{"formula": "osarsite (OsAsS)", "case": "189Os Mössbauer resonance", "xc": "r²SCAN", "isomer shift δ at the Os site referred to the iridium-189 source [mm/s]": 0.56}
{"formula": "monoclinic OsSbTe", "sg": "P2_1/c", "case": "189Os Mössbauer resonance", "xc": "r²SCAN", "isomer shift δ at the Os site referred to the iridium-189 source [mm/s]": 0.91}
{"formula": "orthorhombic YThOsGa", "sg": "Amm2", "case": "189Os Mössbauer resonance", "xc": "r²SCAN", "isomer shift δ at the Os site referred to the iridium-189 source [mm/s]": -1.57}